crystal, space group, method, states at the Fermi level [per eV per atom]
BaRh3As2, C2/m, r²SCAN, 0.58
PdPt14Sn, Amm2, r²SCAN, 1.51
Ti5Bi2As2, Cmce, r²SCAN, 0.63
Nb2BS, P6_3/mmc, r²SCAN, 0.32
YRuGa3, Pm-3m, r²SCAN, 0.33
ZrNiAl-type TbPdAl, -, r²SCAN, 0.63
Sc4Rh2CuIn, R-3m, r²SCAN, 0.55
HfRhGa2, Cmcm, r²SCAN, 0.39